[PET-MAD-S 1.6 (machine-learned potential)] Ag2CdGeS2Te2 (C2): cell volume (Z = 2) = 433.5 Å³
[r2SCAN] BaGd4O13Si3 (P63): unit cell volume = 554.8 Å³, number of formula units Z = 2, volume per atom = 13.21 Å³
[r2SCAN] tungsten molybdenum nickel boride WMo2NiB3 (Cmcm): unit-cell volume (28 atoms) = 287.0 Å³, volume per atom = 10.25 Å³
[r2SCAN] AlCuGeSe4 (I-4): unit cell volume = 327.9 Å³, number of atoms in the cell = 14
[r2SCANh] B16Cu15GaS16Se16 (P1): unit cell volume (64 atoms) = 999.0 Å³
[revPBE] AlAs2In2Sb (P3m1): cell volume V = 184.2 Å³, number of atoms in the cell = 6
[CHGNet 0.3.0 (machine-learned potential)] Cd5S3SeTe (R3m) (remark: doubtful: this method may have relaxed the cell to another structure than the given one): cell volume (hexagonal axes) = 800.2 Å³, number of formula units Z = 3
[PBEsol] FeTl12 (Im-3): unit cell volume = 704.4 Å³, number of formula units Z = 2
[r2SCAN] O16Pt3RuS4 (P-1): unit-cell volume (Z = 1) = 348.5 Å³
[r2SCAN] BaPt2Pb2 intermetallic (P21/m): unit cell volume (10 atoms) = 260.8 Å³
[LDA] chalcopyrite silver gallium selenide (I-42d): unit-cell volume = 386.0 Å³, number of atoms in the cell = 16, volume per atom = 24.13 Å³
[r2SCAN] Au4Al2Sn intermetallic (R-3m): unit cell volume (hexagonal axes) = 807.2 Å³, number of formula units Z = 6, volume per atom = 19.22 Å³
[r2SCAN] MnTaMoIr intermetallic (F-43m) (remark: doubtful): unit cell volume = 244.8 Å³, number of formula units Z = 4, volume per atom = 15.30 Å³
[PBEsol] FeCoMn2 intermetallic (Fm-3m): cell volume (16 atoms) = 173.5 Å³
[r2SCAN] Cd3Hg2Se5 (R3m): conventional cell volume (hexagonal axes) = 873.8 Å³, number of atoms in the cell = 30
[BEEF-vdW] NbPtS3Se (Pm): unit cell volume (Z = 1) = 129.0 Å³
[r2SCAN+rVV10] Cu3Ge2Li3Mg2Si (Imm2): unit cell volume = 313.1 Å³, number of formula units Z = 2
[r2SCAN] zirconium cobalt silicide Zr2CoSi (P21/m): volume of the unit cell = 139.1 Å³, number of atoms in the cell = 8
[r2SCAN] Al2As2Ga3P3 (Imm2): unit cell volume = 426.4 Å³, number of atoms in the cell = 20
[r2SCAN] chalcopyrite InAlAs2 (I-42d): cell volume (16 atoms) = 406.6 Å³, volume per atom = 25.41 Å³
[r2SCAN+rVV10] CdSeTeZn (R3m): conventional cell volume (hexagonal axes) = 338.9 Å³, number of atoms in the cell = 12
[HISS] Zn2Cu intermetallic (P4/nmm): unit-cell volume (6 atoms) = 81.51 Å³
[PBEsol] BC3Hf2Zr4 (C2) (remark: doubtful: it relaxed to a cell whose proportions differ from the given one's by over 8%): unit cell volume = 307.3 Å³, number of formula units Z = 2
[r2SCAN] rocksalt titanium carbide: unit cell volume = 81.52 Å³, number of atoms in the cell = 8, volume per atom = 10.19 Å³
[r2SCAN+U] Ba5V5O14 (P-3m1): volume of the conventional unit cell = 350.2 Å³, number of atoms in the cell = 24
[PBEsol] MgRh2In (R-3m): unit cell volume (hexagonal axes, 12 atoms) = 184.7 Å³
[r2SCAN+U] cesium potassium nickel fluoride Cs2KNiF6 (I4/mmm): cell volume V (Z = 2) = 355.6 Å³
[PET-OMAD-S (machine-learned potential)] TaW4 (I4/mmm): unit cell volume (10 atoms) = 160.5 Å³
[HSEsol] AlNaPo2 (I4/mcm): unit cell volume = 485.8 Å³, number of formula units Z = 4
[r2SCAN+rVV10] mercury gold iodide HgAuI3 (P-1): unit cell volume (10 atoms) = 367.7 Å³, volume per atom = 36.77 Å³
[rev-vdW-DF2] CoO2 (R-3m): cell volume V (hexagonal axes, Z = 3) = 88.63 Å³
[PET-OMat-S (machine-learned potential)] molybdenum chromium germanide MoCr2Ge6 (C222): volume of the unit cell = 263.7 Å³, number of atoms in the cell = 18